Simulation summary

Compound; Space group; Method; Result
galena (lead sulfide); -; r2SCAN meta-GGA; cell volume (8 atoms) 211.3 Å³
Cu-Sn compound CuSn₄; Ccce; PET-OMat-S (machine-learned potential); cell volume (Z = 4) 500.5 Å³